Computed values

Compound & Symmetry & Theory & Result \\
\hline
Ga3PAs2 & Imm2 & DFT-PBEsol & unit-cell volume (Z = 2) 261.2 Å³; volume per atom 21.77 Å³ \\
Sr2LuCu4O8 & Cmmm & DFT (r2SCAN) & unit-cell volume 375.0 Å³; number of formula units Z 2 \\
Zn4Rh4Ba3 & I-43m & DFT (r2SCAN) & unit-cell volume 489.5 Å³; number of atoms in the cell 22 \\
TiV4B4P3 & P-6m2 & r2SCAN+rVV10 & unit-cell volume 126.2 Å³; number of formula units Z 1 \\
AlTa3N6 & R-3 & DFT (r2SCAN) & unit-cell volume (hexagonal axes) 660.0 Å³; number of formula units Z 6; volume per atom 11.00 Å³ \\
Ti2GeN & P63/mmc & DFT (r2SCAN) & unit-cell volume (8 atoms) 102.3 Å³ \\
AlAgO2 & P6/mmm & DFT (r2SCAN) & unit-cell volume 250.2 Å³; number of formula units Z 4 \\
Ga2GeSi2Te3 & R3m & rev-vdW-DF2 & unit-cell volume (hexagonal axes, Z = 3) 672.0 Å³; volume per atom 28.00 Å³ \\
NiKGe & P4/nmm & r2SCAN+rVV10 & unit-cell volume 135.0 Å³; number of formula units Z 2; volume per atom 22.50 Å³ \\
AlInN2 & R3m & PET-OMat-S (machine-learned potential) & unit-cell volume (hexagonal axes) 159.0 Å³; number of formula units Z 3 \\
TbSF & P4/nmm & PBEsol+U & unit-cell volume 96.78 Å³; number of formula units Z 2 \\
YMn2Si & R3m & DFT-PBEsol & unit-cell volume (hexagonal axes, Z = 3) 193.8 Å³ \\